Computed values

With r²SCAN+rVV10, we obtain for bilayer TiNBr (remark: this method failed a lab check: normal stiffness) a normal stiffness per unit area of 43.1 GPa/nm.
With r²SCAN+rVV10, we obtain for bilayer HfZrS6 a normal stiffness per unit area of 63.5 GPa/nm, a tangential interface stiffness (Kt) of 19.0 GPa/nm and a van der Waals gap (nucleus to nucleus) of 3.034 Å.